Computed values

compound  symmetry  case  functional  result
cristobalite-type boron phosphate  I-4, no. 82  (100) slab  r2SCAN+rVV10  E_surf 0.97 J/m²
Hg4CdSe2Te3  Imm2, no. 44  on the lattice of Hg4ZnSe2Te3  DFT (r2SCAN)  mean NN distance 2.722 Å; mean distance d_avg of the 4 nearest atoms from the Cd site 2.714 Å
Sc2CoGe2  C2/m  -  DFT (r2SCAN)  elastic stiffness C44 60.9 GPa; elastic stiffness C55 67.5 GPa; elastic stiffness C66 76.5 GPa; elastic stiffness C15 3.9 GPa; elastic stiffness C25 5.5 GPa; elastic stiffness C35 8.2 GPa
TaNiIrPt  I-4m2  -  DFT (r2SCAN)  DOS at the Fermi level 0.64 per eV per atom